Sr<sub>2</sub>Al<sub>7</sub>Ge (P4mm, tetragonal)
functional: DFT-r2SCAN
interband ε2 (3 eV): 22
interband ε2 (5 eV): 4.3

Y<sub>6</sub>PS<sub>5</sub> (C2/m, monoclinic)
functional: DFT-r2SCAN
wavelength (dip in reflectance): 440 nm
reflectance (dip in reflectance): 5 %

ScBiO<sub>3</sub> (Cc, monoclinic), (001)-plane biaxial strain: +3%, cell clamped out of plane
functional: DFT-r2SCAN
lowest optical phonon at the zone centre (negative if imaginary): 52.97 cm⁻¹

Rb<sub>2</sub>Zr<sub>6</sub>O<sub>13</sub> (C2/m, monoclinic)
functional: DFT-r2SCAN
electron density of states mass: 7.3 m_e
effective density of conduction states at 300 K: 4.9e+20 per cm³
distance to the next conduction band: 0.00 eV
hole mass: 12 m_e
hole density of states mass: 12 m_e
effective density of valence states at 300 K: 1.1e+21 per cm³

Y3S4 (I4/mmm)
functional: DFT-r2SCAN
reflectance (450 nm): 18 %
reflectance (550 nm): 13 %
reflectance (633 nm): 10 %
reflectance (650 nm): 9 %

C6H6KLiO7 (P-1)
functional: r2SCAN+rVV10
electron effective mass: 4.30 electron masses

Hf<sub>2</sub>ON<sub>2</sub> (P1, triclinic), native Hf interstitial, growth conditions giving the lowest defect formation energy
functional: r2SCAN with HSE06 band edges
remark: further charges may be stable
formation energy with Fermi level in mid gap: 4.31 eV

BaPdZn2Sn (Imm2), at 2 GPa
functional: PET-MAD-S 1.6 (machine-learned potential)
remark: without LO-TO splitting
highest zone-center phonon: 183 cm⁻¹